With r2SCAN meta-GGA, we obtain for Sr2Au8Bi in C2/m an energy above the convex hull of 83 meV per atom, a cohesive energy of 3.45 eV per atom, a density of states at the Fermi level of 0.31 per eV per atom, a Sommerfeld constant without mass enhancement of 8.0 mJ/(mol K²), a mass per unit volume of 13.23 g/cc and a formation energy per atom including spin-orbit coupling of -0.401 eV per atom.